DFT results

According to r²SCAN, a (010)-oriented surface of monoclinic Fe6Ga2Al (C2/m, No. 12) has an electron work function of 4.7 eV.